{"formula": "CuInSnSe4", "sg": "I-4, no. 82", "case": "600 K", "xc": "r²SCAN+rVV10", "upper cut-off frequency enclosing 50% of the integrated spectral thermal conductivity κ(ω) [cm⁻¹]": 31, "upper cut-off frequency enclosing 90% of the integrated spectral thermal conductivity κ(ω) [cm⁻¹]": 55}
{"formula": "Pd2PtAg", "sg": "P4/mmm", "xc": "hybrid DFT (HSE06)", "formation enthalpy [eV atom⁻¹]": -0.04}
{"formula": "ordered InAs0.5P0.5", "sg": "P-4m2, no. 115", "xc": "r²SCAN+rVV10", "n-type DOS effective mass [mₑ]": 0.045, "conduction band effective density of states Nc at room temperature [cm⁻³]": 2.4e+17, "energy separation to the next conduction band [eV]": 1.21, "mh [mₑ]": 0.45, "hole DOS effective mass [mₑ]": 1.2, "300 K effective density of valence-band states NV [cm⁻³]": 3.2e+19}
{"formula": "ZnScInTe3", "sg": "Cmcm, no. 63", "xc": "r²SCAN+rVV10", "first-neighbor distance r(Zn–Te) [angstrom]": 2.62, "first-neighbor distance r(Sc–Te) [angstrom]": 2.95, "first-neighbor distance r(In–Te) [angstrom]": 3.42}
{"formula": "Hf3ZrC2Sb2", "sg": "P3m1", "xc": "DFT (r2SCAN)", "ρλ along the worst axis [×10⁻¹⁶ Ω m²]": 21.4}
{"formula": "VMo0.5P0.5O5", "sg": "P4/n, no. 85", "case": "randomly substituted solid solution", "xc": "hybrid DFT (HSE06)", "computed band-gap energy [eV]": 1.79}
{"formula": "ordered Mg0.5Zn0.5Te", "sg": "Pmn21, no. 31", "case": "holes", "xc": "r²SCAN + SOC", "Seebeck coefficient at 600 K and a carrier concentration of 1e+18 cm⁻³ [μV K⁻¹]": 592, "Seebeck coefficient at 600 K and a carrier concentration of 1e+19 cm⁻³ [μV K⁻¹]": 395, "Seebeck coefficient at 600 K and a carrier concentration of 1e+20 cm⁻³ [μV K⁻¹]": 209, "Seebeck coefficient at 600 K and a carrier concentration of 1e+21 cm⁻³ [μV K⁻¹]": 70}
{"formula": "TiTa2Ru5B2", "sg": "P4/mbm, no. 127", "xc": "DFT (r2SCAN)", "ε2 at 3 eV excluding the intraband (Drude) term": 31, "ε2 at 5 eV excluding the intraband (Drude) term": 16}
{"formula": "MgZnTeSe", "sg": "R3m, no. 160", "xc": "GW (G0W0 from r²SCAN)", "computed band-gap energy [eV]": 3.09}
{"formula": "SrRhAl9", "sg": "P63/mmc, no. 194", "xc": "DFT (r2SCAN)", "cell volume per atom [Å3/atom]": 18.5}
{"formula": "ZrHTeI", "sg": "R3m, no. 160", "xc": "r²SCAN+rVV10 shifted to the HSE06 gap", "n(E ⊥ c) at 589 nm": 3.71, "RI at 589 nm (along c)": 3.28}
{"formula": "Nb on diamond(111)", "xc": "DFT (r2SCAN)", "interfacial energy per unit area (γ_int) [J m⁻²]": 2.00}
{"formula": "(111) C1b MnAuSb surface", "case": "terminated by Mn over Au and, on the other side, terminated by Sb over Au", "xc": "DFT (r2SCAN)", "mean E_surf [J m⁻²]": 0.80, "isotropic part of the mean tensile surface stress [N/m]": 1.0}
{"formula": "Ni9Sn2Te", "sg": "P4/mmm", "xc": "DFT (r2SCAN)", "spectral reflectance R(λ) at 450 nm [%]": 46, "spectral reflectance R(λ) at 550 nm [%]": 59, "spectral reflectance R(λ) at 633 nm [%]": 66, "spectral reflectance R(λ) at 650 nm [%]": 67}
{"formula": "Pd4AuBi", "sg": "C2/m", "xc": "DFT (r2SCAN)", "formation enthalpy [eV atom⁻¹]": -0.18}
{"formula": "SnIr2O7", "sg": "P21/c, no. 14", "xc": "r²SCAN+rVV10", "formation enthalpy [eV atom⁻¹]": -1.12}